DFT results

| crystal | symmetry | method | remark | net magnetic moment [μB per formula unit] |
|---|---|---|---|---|
| tetragonal Mg3NiO4 | I4/mmm | r2SCAN+U | - | 0.00 |
| tetragonal Ti2Fe2Rh2ZnAl | P-4m2 | AM05 | - | 0.43 |
| Lu6Hf2WC8 | P-31m | r²SCAN | - | 0.82 |
| triclinic La2NiInO6 | P-1 | r2SCAN+U | the magnetic order is undecided | 1.0 |
| rock-salt HfN | Fm-3m | GGA-PBEsol | - | 0.00 |
| monoclinic KYMnWO6 | P21 | r²SCAN | - | 0.00 |
| cubic NdGaO3 | Pm-3m | LDA | another spin order may be lower | 3.0 |
| O3-LiVO2 | - | r2SCAN+U | the magnetic order is undecided | 0.00 |
| monoclinic Ca2TaSbO7 | C2/m | r²SCAN | - | 0.00 |
| tetragonal UOsGa5 | P4/mmm | GGA-PBEsol | - | 0.00 |
| monoclinic Np(SO4)2 | C2/m | r²SCAN | - | 3.00 |
| Mn8Co10NiPd | I4/mmm | r²SCAN | another spin order may be lower | 37.55 |
| CuCd2NpO6 | C2/m | r2SCAN+U | - | 0.00 |
| Ba8Co8O23 | Cm | r2SCAN+U | the magnetic order is undecided | 0.00 |
| NiPt2 | Fm-3m | r²SCAN | another spin order may be lower | 2.11 |
| hexagonal CaAlTiN3 | P63mc | GGA-PBE | - | 0.00 |
| orthorhombic TiVO4 | Pmn21 | AM05 | - | 1.00 |
| cubic AuCd4 | Im-3m | r²SCAN | - | 0.00 |
| hexagonal Tl2VCS | P-6m2 | r²SCAN | another spin order may be lower | 1.01 |
| hexagonal Ru4GeSi | P-6m2 | r²SCAN | another spin order may be lower | 2.34 |
| cubic Cr2AuSe4 | Fd-3m | r2SCAN+rVV10 | - | 5.38 |
| Ni3Au3Pd2 | C222 | LDA | another spin order may be lower | 1.78 |
| monoclinic Ag2PdO3 | Cm | r²SCAN | - | 0.00 |
| trigonal NaTi2Cd2C | P-3m1 | r²SCAN | - | 0.00 |